Computed values

Zr3WFe8 (R3m)
functional: r2SCAN meta-GGA
N_4d(EF) of Zr in states/(eV·Zr atom): 0.48
N_5d(EF) of W in states/(eV·W atom): 1.33
N_3d(EF) of Fe in states/(eV·Fe atom): 0.44

La2ON (R-3m)
functional: r2SCAN meta-GGA
N_5d(EF) of La in states/(eV·La atom): 0.46
N_4f(EF) of La in states/(eV·La atom): 0.084
N_2p(EF) of O in states/(eV·O atom): 0.039
N_2p(EF) of N in states/(eV·N atom): 0.043

Ba2GeSi (#38)
functional: r2SCAN meta-GGA
N_5d(EF) of Ba in states/(eV·Ba atom): 0.46
N_4s(EF) of Ge in states/(eV·Ge atom): 0.020
N_4p(EF) of Ge in states/(eV·Ge atom): 0.16
N_3p(EF) of Si in states/(eV·Si atom): 0.19

Li3Tl (#225)
functional: r2SCAN meta-GGA
N_6s(EF) of Tl in states/(eV·Tl atom): 0.037
N_6p(EF) of Tl in states/(eV·Tl atom): 1.16

In6GaBi2 (#38)
functional: r²SCAN+rVV10
N_5s(EF) of In in states/(eV·In atom): 0.14
N_5p(EF) of In in states/(eV·In atom): 0.28
N_4s(EF) of Ga in states/(eV·Ga atom): 0.11
N_4p(EF) of Ga in states/(eV·Ga atom): 0.30
N_6s(EF) of Bi in states/(eV·Bi atom): 0.041
N_6p(EF) of Bi in states/(eV·Bi atom): 0.46

Pd6Cu5Ge (#71)
functional: r2SCAN meta-GGA
N_4d(EF) of Pd in states/(eV·Pd atom): 0.16
N_3d(EF) of Cu in states/(eV·Cu atom): 0.12
N_4s(EF) of Ge in states/(eV·Ge atom): 0.048
N_4p(EF) of Ge in states/(eV·Ge atom): 0.39

Ti6RhZn (#200)
functional: r2SCAN meta-GGA
N_3d(EF) of Ti in states/(eV·Ti atom): 0.89
N_4d(EF) of Rh in states/(eV·Rh atom): 0.25
N_3d(EF) of Zn in states/(eV·Zn atom): 0.025

Mg3ZrCu4 (#166)
functional: r2SCAN meta-GGA
N_4d(EF) of Zr in states/(eV·Zr atom): 1.11
N_3d(EF) of Cu in states/(eV·Cu atom): 0.082

RhZn6 (#65)
functional: r2SCAN meta-GGA
N_4d(EF) of Rh in states/(eV·Rh atom): 0.53
N_3d(EF) of Zn in states/(eV·Zn atom): 0.008

Sr6Ca2Mn3Fe5O24 (#3)
functional: r²SCAN+U
N_4d(EF) of Sr in states/(eV·Sr atom): 0.004
N_3d(EF) of Ca in states/(eV·Ca atom): 0.004
N_3d(EF) of Mn in states/(eV·Mn atom): 0.065
N_3d(EF) of Fe in states/(eV·Fe atom): 0.13
N_2p(EF) of O in states/(eV·O atom): 0.14

Ti2WZn (P4/mmm)
functional: r2SCAN meta-GGA
N_3d(EF) of Ti in states/(eV·Ti atom): 0.96
N_5d(EF) of W in states/(eV·W atom): 0.57
N_3d(EF) of Zn in states/(eV·Zn atom): 0.021

LaPtGa (#187)
functional: r2SCAN meta-GGA
N_5d(EF) of La in states/(eV·La atom): 0.54
N_4f(EF) of La in states/(eV·La atom): 0.11
N_5d(EF) of Pt in states/(eV·Pt atom): 0.24
N_4s(EF) of Ga in states/(eV·Ga atom): 0.054
N_4p(EF) of Ga in states/(eV·Ga atom): 0.72

BaGaGe (#194)
functional: r2SCAN meta-GGA
N_5d(EF) of Ba in states/(eV·Ba atom): 0.70
N_4s(EF) of Ga in states/(eV·Ga atom): 0.034
N_4p(EF) of Ga in states/(eV·Ga atom): 0.31
N_4s(EF) of Ge in states/(eV·Ge atom): 0.026
N_4p(EF) of Ge in states/(eV·Ge atom): 0.22

BaIrSi2 (R-3m)
functional: r2SCAN meta-GGA
N_5d(EF) of Ba in states/(eV·Ba atom): 0.67
N_5d(EF) of Ir in states/(eV·Ir atom): 0.62
N_3p(EF) of Si in states/(eV·Si atom): 0.51

Ba3Ag4In4 (Immm)
functional: r2SCAN meta-GGA
N_5d(EF) of Ba in states/(eV·Ba atom): 0.78
N_4d(EF) of Ag in states/(eV·Ag atom): 0.059
N_5s(EF) of In in states/(eV·In atom): 0.056
N_5p(EF) of In in states/(eV·In atom): 1.03

CaLa2Ni9 (#166)
functional: r2SCAN meta-GGA
N_3d(EF) of Ca in states/(eV·Ca atom): 0.13
N_5d(EF) of La in states/(eV·La atom): 0.28
N_4f(EF) of La in states/(eV·La atom): 0.035
N_3d(EF) of Ni in states/(eV·Ni atom): 0.55

Ba2Al (I4/mmm)
functional: r²SCAN+rVV10
N_5d(EF) of Ba in states/(eV·Ba atom): 0.46
N_3p(EF) of Al in states/(eV·Al atom): 0.58

RbLiMn2I8 (#147)
functional: r²SCAN+U+rVV10
N_3d(EF) of Mn in states/(eV·Mn atom): 0.23
N_5p(EF) of I in states/(eV·I atom): 0.84

Pd4InAl3 (#166)
functional: r2SCAN meta-GGA
N_4d(EF) of Pd in states/(eV·Pd atom): 0.21
N_5s(EF) of In in states/(eV·In atom): 0.078
N_5p(EF) of In in states/(eV·In atom): 0.29
N_3p(EF) of Al in states/(eV·Al atom): 0.32

SrNiZn3 (#221)
functional: r2SCAN meta-GGA
N_4d(EF) of Sr in states/(eV·Sr atom): 0.60
N_3d(EF) of Ni in states/(eV·Ni atom): 0.37
N_3d(EF) of Zn in states/(eV·Zn atom): 0.004

BaSrCu3CmO7 (#25)
functional: r²SCAN+U
N_5d(EF) of Ba in states/(eV·Ba atom): 0.020
N_4d(EF) of Sr in states/(eV·Sr atom): 0.019
N_3d(EF) of Cu in states/(eV·Cu atom): 0.11
Cm 6d partial density of states at the Fermi level per eV per Cm atom: 0.009
Cm 5f partial density of states at the Fermi level per eV per Cm atom: 0.86
N_2p(EF) of O in states/(eV·O atom): 0.18

Sr2RhPtGa4 (Amm2)
functional: r2SCAN meta-GGA
N_4d(EF) of Sr in states/(eV·Sr atom): 0.38
N_4d(EF) of Rh in states/(eV·Rh atom): 0.48
N_5d(EF) of Pt in states/(eV·Pt atom): 0.22
N_4s(EF) of Ga in states/(eV·Ga atom): 0.052
N_4p(EF) of Ga in states/(eV·Ga atom): 0.43

Ca3Sb4 (#43)
functional: r²SCAN+rVV10
N_3d(EF) of Ca in states/(eV·Ca atom): 0.11
N_5s(EF) of Sb in states/(eV·Sb atom): 0.021
N_5p(EF) of Sb in states/(eV·Sb atom): 0.29

TmCuIn (P-62m)
functional: r2SCAN meta-GGA
N_5d(EF) of Tm in states/(eV·Tm atom): 0.51
N_3d(EF) of Cu in states/(eV·Cu atom): 0.059
N_5s(EF) of In in states/(eV·In atom): 0.020
N_5p(EF) of In in states/(eV·In atom): 0.26